{"compound": "tetragonal CoBC4N4", "space_group": "P42/mcm, no. 132", "method": "DFT (r2SCAN)", "volume [Å³ per atom]": 14}
{"compound": "Fe2AsCl", "space_group": "P4mm", "system": "sheet, 2 layers", "method": "PBE+D3(BJ)", "cleavage energy [J/m²]": 0.4}
{"compound": "hexagonal ThIr3B2 (thorium iridium boride)", "space_group": "P6/mmm, no. 191", "system": "H interstitial defect", "method": "DFT (r2SCAN)", "binding energy of one added H atom [eV]": -0.82, "volume that one added H atom takes up [Å³]": 3.3, "change of the cell's net moment with one H atom added [μB]": 0.00}
{"compound": "orthorhombic Ba-Pd-Tl-Bi compound BaPdTlBi", "space_group": "Cmcm, no. 63", "method": "r2SCAN+rVV10", "volume [Å³ per atom]": 30}
{"compound": "LiScSe2", "space_group": "Fd-3m", "method": "r2SCAN+rVV10", "energy of formation [eV per atom]": -1.8}
{"compound": "Al2SbP", "space_group": "R-3m", "method": "DFT (PBEsol)", "bulk modulus [GPa]": 83}
{"compound": "orthorhombic chlorine cyanide", "space_group": "Pmmn, no. 59", "method": "optB86b-vdW", "energy of formation [eV per atom]": 0.3}
{"compound": "monoclinic K3Ti2F9 (potassium titanium fluoride)", "space_group": "C2, no. 5", "method": "r2SCAN+U", "energy of formation [eV per atom]": -3.5}
{"compound": "BeZn3Se4", "space_group": "P-43m", "method": "DFT (LDA)", "shear modulus (Hill average) [GPa]": 34.39, "Young's modulus (Hill average) [GPa]": 89.28, "highest zone-centre vibration of the computed cell [cm⁻¹]": 473.0, "energy of mixing from ZnSe and BeSe in the F-43m structure [meV/atom]": 15.20, "Poisson's ratio (Hill average)": 0.298, "longitudinal speed of sound in a polycrystal [km/s]": 4.740}
{"compound": "hexagonal CaRh6Si3B", "space_group": "P-6m2, no. 187", "method": "anisotropic Eliashberg theory in PBEsol", "superconducting temperature by anisotropic Eliashberg theory [K]": 0.0}
{"compound": "PbCoF6", "space_group": "R-3", "method": "r2SCAN+U", "energy of formation [eV per atom]": -2.2}
{"compound": "hexagonal LaIr3B2 (lanthanum iridium boride)", "space_group": "P6/mmm, no. 191", "method": "DFT (r2SCAN)", "density [g/cm³]": 14.69, "cohesive energy [eV/atom]": 6.99, "states at Fermi level [per eV per atom]": 0.32}